Computed values

With r2SCAN+U, we obtain for Ga1 Ni2 O6 Sb1 (R3) a magnetization M of 0.0 Bohr magnetons per atom.
Calculations on ordered Rb0.5K0.5CoBr4 (P1) with r2SCAN+U+rVV10 yield a ΔE_hull of 131 meV/atom and a density ρ of 3.66 g/cm3.
Calculations on Cu2 In1 Tb1 (Fm-3m) with DFT (r2SCAN) yield a free-carrier plasma energy without interband screening of 4.94 eV, an energy of the lowest plasmon mode of 13.34 eV, a solar absorptance α_s (opaque) of 45 %, a visible light transmittance of a 10 nm film of 26 % and a mean interband ε″ (800–2500 nm) of 22.
Calculations on Ag1 Eu1 F1 S1 (P4/nmm) with SevenNet-0 (machine-learned potential) yield a frequency of the lowest Γ-point optical mode (negative values denote imaginary frequencies) of 21.76 cm^-1.
With DFT (r2SCAN), we obtain for Ga1 Pd1 Sr1 (P-6m2) a magnitude of C_Q(Pd) of 85.8 MHz, a Pd NQR frequency ν_NQR (highest line) of 25.7 MHz, an electric field gradient V_zz at Ga of 8.96 ×10²¹ V/m², a Ga-site field-gradient asymmetry parameter of 0.00, a magnitude of C_Q(Ga) of 37.1 MHz and a Ga NQR frequency ν_NQR (highest line) of 18.5 MHz.
Calculations on Ca2 I6 Sr1 (P-62m) with vdW-DF2 yield an average volume per atom of 40 A^3/atom.
With r2SCAN+rVV10, we obtain for In (101)/YF3 (111) (β-YF3 type) (remark: this method failed a lab check: a work of adhesion's change between two substrates) a work of separation of 0.39 J/m2, a W_ad (capped at 2γ_metal) of 0.39 J/m2 and a wetting angle of 105 deg.
With r2SCAN+rVV10, we obtain for cubic LaN (100) grown on NaCl-type NaI (110) a work of separation of 0.38 J/m2, a minimum distance across the interface d_min of 2.73 angstrom and an interface dipole potential step ΔV of -0.57 eV.
With DFT (r2SCAN), we obtain for Ag3Zn2Ga3 (P-1) a silver 4d density of states at the Fermi energy per eV per silver atom of 0.061, a zinc 3d density of states at the Fermi energy per eV per zinc atom of 0.009, a gallium 4s density of states at the Fermi energy per eV per gallium atom of 0.093 and a gallium 4p density of states at the Fermi energy per eV per gallium atom of 0.39.
Calculations on Pb2Ge2STe3 (R3m) (+1.2% biaxial strain in the (0001) plane) with DFT-PBEsol yield a strain-induced change in total energy of 1.962 meV/atom and an avg. in-plane stress (+ = tension) of 0.922 GPa.
Calculations on the PtTe2/PtSeTe vdW heterojunction with HSE06 with r2SCAN's spin-orbit shift yield a calculated band gap E_g of PtSeTe of 1.13 eV and a calculated band gap E_g of PtTe2 of 0.646 eV.
With rev-vdW-DF2, we obtain for TiPtS4 (P2/m) a ΔE_f of -0.9 eV/atom.